Formula & Symmetry & Case & Functional & Remark & Result \\
\hline
delafossite AgAlO2 & R-3m & -1.5% biaxial strain in the (10-10) plane & DFT (r2SCAN) & - & energy relative to the unstrained cell 7.481 meV/atom; mean in-plane stress, positive in tension -7.202 GPa \\
monoclinic MgNaO2Rb & C2/c & +1.5% biaxial strain in the (001) plane & MACE-MPA-0 (machine-learned potential) & - & energy relative to the unstrained cell 2.023 meV/atom; mean in-plane stress, positive in tension 1.278 GPa \\
tetragonal Ag5Cl4F & I4/mmm & +1.2% biaxial strain in the (001) plane & PET-OMAD-S (machine-learned potential) & - & energy relative to the unstrained cell 0.981 meV/atom; mean in-plane stress, positive in tension 0.619 GPa \\
beta-cristobalite O2Si & I-42d & +1.6% biaxial strain in the (001) plane, other dimensions held & DFT (LDA) & - & energy relative to the unstrained cell 0.875 meV/atom; mean in-plane stress, positive in tension 0.818 GPa \\
orthorhombic perovskite KNbO3 & - & +2.25% shear strain between [001] and [100] & DFT (LDA) & - & energy relative to the unstrained cell 1.812 meV/atom; shear stress 2.089 GPa \\
orthorhombic Al3PSb2 & Imm2 & +3% biaxial strain in the (001) plane & DFT (PBEsol) & - & energy relative to the unstrained cell 12.34 meV/atom; mean in-plane stress, positive in tension 2.476 GPa \\
tetragonal AsLaPt & I4_1md & +3% biaxial strain in the (110) plane & SevenNet-0 (machine-learned potential) & - & energy relative to the unstrained cell 14.23 meV/atom; mean in-plane stress, positive in tension 3.262 GPa \\
trigonal AsGa2InN2 & P3m1 & +1.2% biaxial strain in the (10-10) plane & SevenNet-l3i5 (machine-learned potential) & - & energy relative to the unstrained cell 2.229 meV/atom; mean in-plane stress, positive in tension 1.760 GPa \\
rhombohedral Cd3HgSe2Te2 & R3m & -3% biaxial strain in the (10-10) plane & DFT (r2SCAN) & - & energy relative to the unstrained cell 12.33 meV/atom; mean in-plane stress, positive in tension -1.955 GPa \\
monoclinic Ca5MgSTe5 & Cm & -0.75% biaxial strain in the (100) plane & PET-MAD-S 1.6+D3(BJ) (machine-learned potential) & - & energy relative to the unstrained cell 0.868 meV/atom; mean in-plane stress, positive in tension -0.629 GPa \\
hexagonal Ga2Sb & P6_3/mmc & +2.4% uniaxial strain along [0001], other dimensions held & SCAN & doubtful & energy relative to the unstrained cell 3.265 meV/atom \\
ilmenite-type LiNbO3 & - & +3% shear strain between [1-100] and [11-20] & rev-vdW-DF2 & - & energy relative to the unstrained cell 1.804 meV/atom; shear stress 1.678 GPa \\
monoclinic Pb4SSe2Te & C2/m & +0.75% biaxial strain in the (001) plane & PET-OMAD-S (machine-learned potential) & - & energy relative to the unstrained cell 0.908 meV/atom; mean in-plane stress, positive in tension 0.573 GPa \\
hexagonal GeSi3 & P-6m2 & -3% biaxial strain in the (0001) plane, other dimensions held & DFT (r2SCAN) & - & energy relative to the unstrained cell 30.14 meV/atom; mean in-plane stress, positive in tension -8.205 GPa \\
CsRb3H4Se4 & P1 & -2% uniaxial strain along [100] & PET-OMat-S (machine-learned potential) & - & energy relative to the unstrained cell 0.895 meV/atom; uniaxial stress, positive in tension -0.474 GPa \\
trigonal Hf4S5Se5Ti & P3m1 & +1% biaxial strain in the (0001) plane & rVV10 & - & energy relative to the unstrained cell 2.057 meV/atom; mean in-plane stress, positive in tension 1.379 GPa \\
triclinic O3TiZn & P-1 & +2% biaxial strain in the (001) plane & DFT (PBEsol) & - & energy relative to the unstrained cell 4.186 meV/atom; mean in-plane stress, positive in tension 2.368 GPa \\
orthorhombic Ge3SeSn2Te4 & Imm2 & +3% biaxial strain in the (001) plane, other dimensions held & DFT (r2SCAN) & - & energy relative to the unstrained cell 15.93 meV/atom; mean in-plane stress, positive in tension 2.824 GPa \\
rhombohedral BiPb2Se6Ti & R-3 & -2% biaxial strain in the (0001) plane & SevenNet-l3i5 (machine-learned potential) & - & energy relative to the unstrained cell 2.534 meV/atom; mean in-plane stress, positive in tension -0.745 GPa \\
monoclinic Ge2Pt2SeTe & P2_1 & +2% uniaxial strain along [010], other dimensions held & DFT (r2SCAN) & - & energy relative to the unstrained cell 5.694 meV/atom; uniaxial stress, positive in tension 4.669 GPa \\
monoclinic O4ScY & Cm & +2% biaxial strain in the (010) plane & DFT (LDA) & - & energy relative to the unstrained cell 6.635 meV/atom; mean in-plane stress, positive in tension 4.899 GPa \\
rhombohedral Hg2Mg2S3Se & R3m & -2% biaxial strain in the (11-20) plane & DFT (r2SCAN) & - & energy relative to the unstrained cell 5.125 meV/atom; mean in-plane stress, positive in tension -1.620 GPa \\
cubic Cl3MgRb & - & +1% biaxial strain in the (110) plane, other dimensions held & PBEsol+D3 & - & energy relative to the unstrained cell 0.859 meV/atom; mean in-plane stress, positive in tension 0.902 GPa \\
PtF4 & I41md & +1.5% uniaxial strain along [110] & BLYP & - & energy relative to the unstrained cell -0.214 meV/atom; uniaxial stress, positive in tension 0.224 GPa \\
R-Nb2O5 & - & +5.4% shear strain between [010] and [001] & SevenNet-l3i5 (machine-learned potential) & - & energy relative to the unstrained cell 5.780 meV/atom; shear stress 2.337 GPa \\
rhombohedral Li2NaRh3S6 & R-3 & +1.6% uniaxial strain along [0001] & SevenNet-l3i5 (machine-learned potential) & - & energy relative to the unstrained cell 0.954 meV/atom; uniaxial stress, positive in tension 1.113 GPa \\
trigonal Ca2Cl6Pb & P-31m & -0.75% biaxial strain in the (0001) plane & r2SCAN+D3(BJ) & - & energy relative to the unstrained cell 0.662 meV/atom; mean in-plane stress, positive in tension -0.391 GPa \\
tetragonal Ni2NpSi2 & I4/mmm & +1.5% biaxial strain in the (110) plane & DFT (PBEsol) & doubtful & energy relative to the unstrained cell 4.925 meV/atom; mean in-plane stress, positive in tension 3.565 GPa \\
cubic C3GeSi4 & P-43m & +3% biaxial strain in the (001) plane, other dimensions held & DFT (r2SCAN) & - & energy relative to the unstrained cell 26.33 meV/atom; mean in-plane stress, positive in tension 10.47 GPa \\
trigonal Mg2SeTe & P3m1 & -1% biaxial strain in the (0001) plane & CHGNet 0.3.0 (machine-learned potential) & - & energy relative to the unstrained cell 0.634 meV/atom; mean in-plane stress, positive in tension -0.348 GPa \\
orthorhombic GaLaO3 & - & +1.5% biaxial strain in the (001) plane & DFT (r2SCAN) & - & energy relative to the unstrained cell 4.544 meV/atom; mean in-plane stress, positive in tension 3.993 GPa \\
tetragonal AuLa2LiO2Te2 & P-4m2 & +0.75% biaxial strain in the (001) plane & DFT (PBEsol) & - & energy relative to the unstrained cell 0.868 meV/atom; mean in-plane stress, positive in tension 0.879 GPa \\